DFT results

Ni-Ru compound NiRu₂ [C2/c, No. 15]
functional: r²SCAN
saturation magnetization: 0.067 T
Fermi-level spin polarization: -4 %

Fe-Pd-Au compound Fe₃Pd₄Au [Pmma, No. 51]
functional: r²SCAN
saturation magnetization: 1.11 T
Fermi-level spin polarization: -53 %

V3Ru2Rh [P4/mmm]
functional: r²SCAN
saturation magnetization: 0.50 T
Fermi-level spin polarization: 77 %

Fe-Co-Ni compound Fe₂CoNi₅ [Pbam, No. 55]
functional: r²SCAN
saturation magnetization: 1.51 T
Fermi-level spin polarization: -33 %

Sc4CP [C2/c]
functional: r²SCAN
saturation magnetization: 0.073 T
Fermi-level spin polarization: 26 %

yttrium nickel iridium silicide (Y₂NiIr₃Si₄) [P4̄m2, No. 115]
functional: r²SCAN
saturation magnetization: 0.035 T
Fermi-level spin polarization: 7 %

Sr-Ag compound Sr₄Ag [I4/m, No. 87]
functional: r²SCAN
saturation magnetization: 0.008 T

ordered Zr₀.₂₅Ti₀.₇₅Fe [P4/mmm, No. 123]
functional: r²SCAN
saturation magnetization: 0.26 T
Fermi-level spin polarization: -19 %